Simulation summary

Task: estimate the HSE03 result for BaSrPbF6 (Imm2).
Answer: theoretical electronic band gap 6.11 eV

Task: estimate the HSE result for cubic Fe₂LaBaO₆ (Fm-3m).
Answer: theoretical electronic band gap 0.00 eV